First-principles data

HfCoAl3 (Pnma)
functional: r2SCAN
nearest-neighbour bond length d(Co–Al): 2.30 Å
nearest-neighbour bond length d(Hf–Al): 2.88 Å

ScHf5Rh6 (Cmmm)
functional: r2SCAN
n(Sc 3d) per atom summed over filled states: 1.7
occupied Sc 3d band center relative to the Fermi level: -2.88 eV
n(Hf 5d) per atom summed over filled states: 2.8
occupied Hf 5d band center relative to the Fermi level: -3.33 eV
n(Rh 4d) per atom summed over filled states: 8.3
occupied Rh 4d band center relative to the Fermi level: -3.40 eV

NiO6PtTl2 (C2/m)
functional: HSE06
calculated energy gap: 0.86 eV

K2InScS4 (P-3m1)
functional: PET-MAD-S 1.6 (machine-learned potential)
minimum optical phonon frequency ω_min at the Γ point (imaginary modes negative): 52.72 cm⁻¹

monoclinic GeP (C2/m), interstitial H, in the growth that favours it most
functional: r2SCAN+rVV10 with HSE06 band edges
defect formation enthalpy with the Fermi energy at midgap: 1.55 eV

Co7Ni (Fm-3m)
functional: r2SCAN+DMFT at 600 K with a fixed double counting, paramagnetic
DMFT gap in the paramagnetic phase: 0.0 eV
highest DMFT-calculated instantaneous local moment along the quantization axis: 1.56 Bohr magnetons
DMFT long-time local moment along one axis in the paramagnetic state, maximum over sites: 0.61 Bohr magnetons

3R-NbSe2, -0.5% (0001) biaxial strain
functional: BEEF-vdW
minimum optical phonon frequency ω_min at the Γ point (imaginary modes negative): 124.7 cm⁻¹

ordered BeTe0.5Se0.5 (P-4m2), holes
functional: HSE06 + SOC
(PF/τ)_max (300 K): 5.4 ×10¹⁰ W/(m K² s)
(PF/τ)_max (600 K): 19 ×10¹⁰ W/(m K² s)
(PF/τ)_max (900 K): 41 ×10¹⁰ W/(m K² s)

melt-quenched amorphous As17Sb50Se24S9 (at.%)
functional: r2SCAN+rVV10
remark: a learned potential made the glass
mass density: 5.39 g/cm3

GeSc2Se (R-3m), shear strain of +1.12% between the [0001] and [1-100] directions
functional: SevenNet-l3i5 (machine-learned potential)
minimum optical phonon frequency ω_min at the Γ point (imaginary modes negative): 106.7 cm⁻¹

ZnCd3STe3 (R3m)
functional: r2SCAN
cell volume per atom: 30.9 Å³/atom

Br2INa3 (Immm)
functional: r2SCAN+rVV10 shifted to the HSE06 gap
optical absorption edge at 1 μm⁻¹ (direct transitions only): 5.02 eV
calculated absorption onset energy minus bandgap: 0.27 eV
optical absorption edge at 10 μm⁻¹ (direct transitions only): 5.98 eV
α at 589 nm (direct transitions only): 0.00 per μm
photovoltaic efficiency limit of a 0.5 μm film from direct optical transitions: 0.0 %

Zn3GaB6PO12 (R3m)
functional: r2SCAN
remark: signs depend on the cell's orientation
EO coefficient r33: 0.96 pm/V
EO coefficient r22: 0.41 pm/V
EO coefficient r51: -0.14 pm/V
EO coefficient r13: -0.07 pm/V

rock-salt NSc (Fm-3m), oxygen on the nitrogen site (O_N), growth conditions giving the lowest defect formation energy
functional: r2SCAN with HSE06 band edges
remark: further charges may be stable; Its formation energy is below zero at every Fermi level, so either the crystal takes up this defect in bulk, or a competing phase that would limit it isn't listed
charge-state +1 formation energy (E_F at the VB maximum): -1.47 eV

Ba2Se2SiTe2 (P2_1/m)
functional: r2SCAN+rVV10
average on-site harmonic force constant for barium: 56 N/m
average on-site harmonic force constant for silicon: 219 N/m
average on-site harmonic force constant for tellurium: 78 N/m
average on-site harmonic force constant for selenium: 113 N/m

CuHfPdSn2 (I-4m2)
functional: r2SCAN
ρ: 10.10 g/cm3
⟨d_NN⟩: 2.715 Å
lattice constant a: 3.950 Å
c: 12.35 Å
average Sn-site bond length (5 nearest neighbors): 2.641 Å

Ga3KRb (I4/mmm)
functional: r2SCAN
n(Ga 4p) per atom summed over filled states: 2.3
centre of gravity of the occupied Ga 4p states with respect to the top of the valence band: -2.70 eV

Ga2O4Zn (Imma)
functional: r2SCAN
energy above the convex hull: 57 meV atom⁻¹
atomisation energy per atom: 4.60 eV/atom
ρ: 6.22 g/cm3
measured: Ga2O4Zn (Fd-3m): density = 6.15 g/cm³

MgIrTlH6 (P312)
functional: r2SCAN shifted to the HSE06 gap + SOC
n_o(589 nm): 2.29
n_c(589 nm): 2.49

Cd2ZnSe2Te (I-4m2)
functional: r2SCAN
minimum optical phonon frequency ω_min at the Γ point (imaginary modes negative): 35.33 cm⁻¹

alpha-AuTi3 (Pm-3m)
functional: HISS
calculated energy gap: 0.00 eV
measured: AuTi3 (A15, Pm-3n): band gap = 0 eV (a metal, no gap)

Al2CuO4 spinel, at 3 GPa
functional: r2SCAN
net magnetization: 0.14 μB per atom

Al4CuIr2 (R-3m)
functional: PET-OMAD-S (machine-learned potential)
minimum optical phonon frequency ω_min at the Γ point (imaginary modes negative): 64.40 cm⁻¹

BeZnSe2 (R3m)
functional: HSE06
calculated energy gap: 3.38 eV

Ca2In8Pt (P4/mmm)
functional: r2SCAN
Drude plasma frequency: 5.11 eV
rms Fermi velocity ⟨v_F²⟩^(1/2): 8.33 ×10⁵ m/s
ρ_0λ product: 16.7 ×10⁻¹⁶ Ω m²
minimum plasma frequency: 4.32 eV
highest plasma frequency ω_p in any direction: 5.46 eV
ρ × λ (best axis): 15.2 ×10⁻¹⁶ Ω m²

C2H10N2O6P2Zn2 (P2_1/c), sulfur on the oxygen site (S_O), 4e site (0.01, 0.67, 0.5)
functional: r2SCAN+rVV10 with HSE06 band edges
ZPL energy for electron capture by the +1 charge state: 5.97 eV
lattice relaxation energy for electron capture by the +1 charge state: 0.84 eV
average phonon energy for electron capture in charge state +1: 83 meV
classical barrier for nonradiative electron capture in the +1 charge state: 7.78 eV
luminescence band maximum for radiative capture of an electron by the defect with charge +1: 5.12 eV
emission FWHM at room temperature for electron capture in charge state +1: 0.65 eV

KMg4Sb3 (R-3m), +3% equibiaxial strain in (0001), other strain components zero
functional: MACE-MPA-0+D3(BJ) (machine-learned potential)
minimum optical phonon frequency ω_min at the Γ point (imaginary modes negative): 45.73 cm⁻¹

F6GaInMg (P312), (0001) slab, a half-occupied layer of In termination above 3 F
functional: r2SCAN
surface energy per unit area: 0.10 J/m^2

cubic ScNi2 (100) on an orthorhombic Pd3B (110) substrate
functional: r2SCAN+rVV10
ideal work of separation (W_sep): 4.38 J/m^2
shortest interatomic distance across the interface: 1.98 Å
work function difference (ScNi2 minus Pd3B): -1.63 eV

Ni2CoCuIn2 (P3m1), +3% biaxial strain in the (0001) plane, other dimensions held
functional: PBEsol+DMFT
highest long-lived on-site d-electron moment in the paramagnetic (PM) phase: 0.649 Bohr magnetons
largest unscreened (instantaneous) d-shell local moment: 1.495 Bohr magnetons
quasiparticle mass enhancement: 1.827

amorphous Sb29Ge23S24Se24
functional: r2SCAN with HSE06's shift
remark: a learned potential made the glass; this method failed a lab check: Tauc gap, between like materials
calculated Tauc gap: 0.938 eV

ordered MgBr0.5Cl1.5 (R-3m), lithium on the magnesium site (Li_Mg), 3a site at (0, 0, 0)
functional: r2SCAN+rVV10 with HSE06 band edges
remark: further charges may be stable
emission FWHM at room temperature for electron capture in charge state 0: 0.71 eV